Formula & Space group & System & Theory & Remark & Result \\
\hline
HgCdO2 & R-3m, #166 & - & r2SCAN meta-GGA & - & strongest infrared line 599 cm-1; strongest infrared line's intensity 1095 km/mol; total infrared intensity 1763 km/mol; highest polar longitudinal frequency 706 cm-1 \\
beta-silicon nitride & - & C_N–Ge_Si complex & HSE06 hybrid DFT & some electrons of C_N–Ge_Si(-3) may be the host's own & metastable transition level above valence band (-2/-3) 4.48 eV; metastable transition level below conduction band (-2/-3) 1.30 eV \\
LaCuIn & P-62m, #189 & - & r2SCAN meta-GGA & - & resistivity times mean free path along worst axis 38.1 ×10⁻¹⁶ Ω m² \\
ZrTi2Se6 & C2/m, #12 & biaxial ε_∥ = +2%, (001) plane & r²SCAN+D3(BJ) & - & longest distance from Se to its first shell of neighbours 2.673 Å; strain normal to the (001) plane -1.919 % \\
Ta4PtZn2 & Cmmm, #65 & (100) face & r2SCAN meta-GGA & - & surface energy 2.58 J/m² \\
LiNbO3-type magnesium titanate & - & biaxial ε_∥ = +2%, (10-10) plane & MACE-MPA-0 (machine-learned potential) & - & energy relative to the unstrained cell 7.019 meV/atom; mean in-plane stress, positive in tension 5.166 GPa \\
Y4ScIn2 & R-3m, #166 & - & r2SCAN meta-GGA & - & mean interband ε2 from 800 to 2500 nm 27 \\
zinc-blende gallium antimonide & - & Te_Sb–Zn_Ga complex & HSE06 hybrid DFT & - & binding energy (positive if they attract) (Te_Sb(+1) + Zn_Ga(-1) → Te_Sb–Zn_Ga(0)) 0.43 eV \\
Er3Cu4Si4 & Immm, #71 & - & r2SCAN meta-GGA & - & resistivity times mean free path along worst axis 48.2 ×10⁻¹⁶ Ω m² \\
AgCu4NiSn2 & Pm, #6 & (010) in-plane biaxial strain of +2%, no out-of-plane cell relaxation & SevenNet-0 (machine-learned potential) & - & energy relative to the unstrained cell 8.008 meV/atom; mean in-plane stress, positive in tension 3.864 GPa \\
Pm-3m TbHg(100)/P4/nmm SnO(001) & - & - & r²SCAN+rVV10 & this method failed a lab check: work of separation & work of separation 1.09 J/m² \\
Zn2Si2P3Sb & C2, #5 & cell parameters taken from Cd2Si2P3Sb & r2SCAN meta-GGA & - & lowest optical phonon at the zone centre (negative if imaginary) 83.70 cm⁻¹ \\
Ni3ZnAl2 & P4/mmm, #123 & (110) face, 6.1 Å thick film & HISS & - & density of states within about 0.2 eV of the Fermi level 0.270 states/eV per atom \\
Al0.509Ga0.491As & F-43m, #216 & random substitutional alloy & r2SCAN meta-GGA & - & energy of formation -0.54 eV per atom \\
NaBeInF4 & P21/m & - & HSE06 hybrid DFT & - & calculated band gap 3.88 eV \\
La3Cu3Sb4 & I-43d, #220 & biaxial ε_∥ = -1.5%, (110) plane & HSE06 hybrid DFT & - & calculated smallest direct gap 0.542 eV; median energy of the optical transitions 2.635 eV \\
SrCaMg2Au4 & R-3m, #166 & - & r2SCAN meta-GGA & - & permittivity at 633 nm (ε1) -7.8; permittivity at 633 nm (ε2) 9.9 \\
spinel zinc indate & - & temperature: 300, mass of: Zn, mass: 107.7 & Boltzmann equation in r²SCAN, with Zn's mass set to 107.7 & - & share of the lattice thermal conductivity that is tunnelling between modes at 300 K by the Boltzmann equation in r2SCAN, with one element's mass changed 3.12 %; share of the heat-carrying phonons' scattering that is by four-phonon collisions at 300 K by the Boltzmann equation in r2SCAN, with one element's mass changed 5.3 %; free path beyond which half of the heat is carried at 300 K by the Boltzmann equation in r2SCAN, with one element's mass changed 102.7 nm; lattice thermal conductivity along a at 300 K by the Boltzmann equation in r2SCAN, with one element's mass changed 15.86 W/(m K); lattice thermal conductivity along b at 300 K by the Boltzmann equation in r2SCAN, with one element's mass changed 15.86 W/(m K); lattice thermal conductivity along c at 300 K by the Boltzmann equation in r2SCAN, with one element's mass changed 15.86 W/(m K) \\
Cs2HgSbBr6 & Fm-3m, #225 & (211) face & r²SCAN+rVV10 & - & work function 4.64 eV \\
InGaAs2 & R3 & neutral In vacancy (site 2 of 2), 32-atom cell, from the pure elements & HSE06 hybrid DFT & doubtful: it includes the strain energy of another functional's geometry & defect formation energy 2.76 eV \\
K2Mn3S4 & P2/c, #13 & - & r2SCAN meta-GGA & - & vibrational free energy (50 K) 33 meV/atom; vibrational free energy (100 K) 28 meV/atom; vibrational free energy (200 K) 9 meV/atom; vibrational free energy (298 K) -21 meV/atom; vibrational free energy (600 K) -155 meV/atom; vibrational free energy (1000 K) -392 meV/atom \\
TlBaBiBr6 & P-31c, #163 & - & r²SCAN+rVV10 & - & field gradient Vzz (Tl) 3.87 ×10²¹ V/m²; field gradient's asymmetry (Tl) 0.00; field gradient Vzz (Ba) 5.15 ×10²¹ V/m²; field gradient's asymmetry (Ba) 0.00; quadrupole coupling size (Ba) 29.4 MHz; highest NQR line (Ba) 14.7 MHz \\
K2Ta4O11 & R-3c, #167 & - & r2SCAN meta-GGA & - & field gradient Vzz (K) 0.64 ×10²¹ V/m²; field gradient's asymmetry (K) 0.00; quadrupole coupling size (K) 0.931 MHz; highest NQR line (K) 0.465 MHz \\
Sr12Zn5In & Immm, #71 & - & r2SCAN meta-GGA & - & elastic constant (C44) 11.3 GPa; elastic constant (C55) 12.0 GPa; elastic constant (C66) 12.9 GPa \\
amorphous Zr91La9 oxide & - & - & r²SCAN with HSE06's shift & a learned potential made the glass & calculated Tauc gap 5.064 eV; refractive index at 633 nm 2.188 \\
GdBi8Ge7SbTe19 & Cm, #8 & - & r²SCAN+rVV10 & - & shear modulus 20 GPa; Young's modulus 49 GPa \\
TiFe2Ir & P4/mmm, #123 & - & r2SCAN meta-GGA & - & volume 13.4 Å³ per atom \\
W2MoNi & Fm-3m, #225 & - & HSE12s & - & calculated band gap 0.00 eV \\
Zr2CoZn & P4/mmm, #123 & - & r2SCAN meta-GGA & - & quadrupole coupling size (Co) 17.8 MHz; highest NQR line (Co) 3.81 MHz; field gradient Vzz (Zn) -0.47 ×10²¹ V/m²; field gradient's asymmetry (Zn) 0.00; quadrupole coupling size (Zn) 1.38 MHz; highest NQR line (Zn) 0.414 MHz \\
Sc2TlInSe4 & P2/m & - & MACE-MPA-0 (machine-learned potential) & - & energy of mixing from ScInSe2 and ScTlSe2 in the R-3m structure 2.450 meV/atom \\
Sr2NiRh3O8 & R-3m, #166 & double counting: following, bands: r2scan, kelvin: 600 & r²SCAN+DMFT at 600 K & - & resistivity's change with a tenth of the assumed scattering rate 71 % \\
NpHICl & R3m, #160 & - & r²SCAN+rVV10 & - & mean electron mass 17.00 electron masses \\